First-principles data

Formula  Space group  Theory  Result
KSbO3  Fd-3m  HSE06 hybrid DFT  theoretical E_g (direct) 3.49 eV; theoretical energy gap including spin-orbit interaction 3.22 eV
FeIr2Pd  R3m, no. 160  r2SCAN meta-GGA  ΔH_f 0.0 eV atom⁻¹
Ag2CdSiS2Se2  Fmm2, no. 42  r2SCAN meta-GGA  V/N 24 Å3/atom
Rb3TaPo3Se  R3m, no. 160  r²SCAN+rVV10 shifted to the HSE06 gap  n(E ⊥ c) at 589 nm 3.00; n (E ∥ c, λ = 589 nm) 2.57